{"compound": "TiRhCo2", "space_group": "#123", "system": "neutral Ti-site vacancy (VTi), supercell size: 32 atoms, reference: pure elements", "method": "SevenNet-0 (machine-learned potential)", "E_form [eV]": 2.9}
{"compound": "Co3Sb", "space_group": "#221", "method": "MS-PBEl", "volume per atom [A^3/atom]": 12}
{"compound": "BeS", "space_group": "P4/nmm", "method": "LDA", "largest normal-mode wavenumber at the simulation cell's Brillouin-zone center [cm-1]": 698.4}
{"compound": "C15H14N2O6", "space_group": "#2", "method": "r2SCAN+rVV10", "volume per atom [A^3/atom]": 9}
{"compound": "Mg2Rh4InSn", "space_group": "#123", "method": "r²SCAN", "main component V_zz of the EFG tensor at Rh [×10²¹ V/m²]": -1.03, "asymmetry parameter of the electric field gradient at Rh": 0.97, "main component V_zz of the EFG tensor at In [×10²¹ V/m²]": -0.22, "asymmetry parameter of the electric field gradient at In": 0.00, "magnitude of e²qQ/h at the In site [MHz]": 4.15, "highest ν_NQR(In) [MHz]": 0.692}
{"compound": "CoRh2Ir9", "space_group": "P4/mmm", "method": "r²SCAN", "D(E_F) with spin-orbit interaction [per eV per atom]": 0.96, "spin-orbit-corrected cohesive energy E_coh [eV atom⁻¹]": 6.06}
{"compound": "beta-niobium oxide phosphate", "space_group": "#62", "method": "r²SCAN", "ΔE_hull [meV atom⁻¹]": 0.0, "cohesive energy (E_coh) [eV atom⁻¹]": 6.12, "ρ_calc [g/cm3]": 3.31}
{"compound": "C18H24CuN6O10", "space_group": "#2", "method": "r2SCAN+rVV10", "ΔE_hull [meV atom⁻¹]": 198, "cohesive energy (E_coh) [eV atom⁻¹]": 4.76, "ρ_calc [g/cm3]": 1.82}
{"compound": "Hf2SiAs3", "space_group": "#115", "method": "r²SCAN", "real relative permittivity (n² − k²) at 633 nm": 9.8, "Im(ε) at 633 nm": 18}
{"compound": "strontium bismuth tantalum oxide", "space_group": "#41", "system": "O-site vacancy (VO), 4a site (0, 0, 0.49), most favorable growth conditions for the defect", "method": "r2SCAN with HSE06 band edges", "remark": "further charges may be stable; By its imaginary polar vibration the perfect crystal would distort at 0 K, and these numbers are for the undistorted form", "formation energy ΔE_f with the Fermi level at the center of the bandgap [eV]": -0.33}
{"compound": "monoclinic aluminum orthoniobate", "space_group": "#12", "system": "native Nb interstitial (Nb_{i})", "method": "DD-RSH-CAM", "(2+/+) charge transition level above the VBM [eV]": 4.85, "(2+/+) charge transition level below the CBM [eV]": 1.38, "(+/0) charge transition level above the VBM [eV]": 5.12, "(+/0) charge transition level below the CBM [eV]": 1.11}
{"compound": "YPdCu2Ga4", "space_group": "#166", "method": "r²SCAN", "PDOS(E_F) of yttrium 4d orbitals per eV per atom of Y": 0.66, "PDOS(E_F) of palladium 4d orbitals per eV per atom of Pd": 0.22, "PDOS(E_F) of copper 3d orbitals per eV per atom of Cu": 0.094, "PDOS(E_F) of gallium 4s orbitals per eV per atom of Ga": 0.034, "PDOS(E_F) of gallium 4p orbitals per eV per atom of Ga": 0.33}
{"compound": "Li2CrOsO6", "space_group": "P21/c", "method": "r²SCAN", "largest on-site spin moment (sphere-integrated) [Bohr magnetons]": 2.03, "splitting between spin-up and spin-down bands averaged over the top 1 eV of filled states [eV]": 0.038, "average spin splitting within 1 eV above the conduction band minimum [eV]": 0.043, "maximum spin polarisation of the current [%]": 18, "energy difference E_non-AM − E_AM between the most stable non-altermagnetic and altermagnetic orders [meV per magnetic atom]": 4.9}
{"compound": "Hf5Si3 on Si(001), with segregated Bi", "method": "r²SCAN", "interface energy [J/m^2]": 1.02}
{"compound": "HfRh3Ga2", "space_group": "P-3m1", "method": "r²SCAN", "product of resistivity and electron mean free path along the least favourable axis [×10⁻¹⁶ Ω m²]": 25.1}
{"compound": "Ba4Zr4O11", "space_group": "#38", "method": "revTPSS", "remark": "doubtful: it includes the strain energy of another functional's geometry", "formation energy per atom [eV atom⁻¹]": -3.2}